{"formula": "zinc vanadium oxide Zn11VO12", "sg": "R3, rhombohedral", "case": "(11-20) facet", "xc": "r2SCAN meta-GGA", "remark": "on the Zn5VO6 side of (11−20), N next to V, H to O", "energy of NH3's fragments side by side in r2SCAN [eV]": -0.84}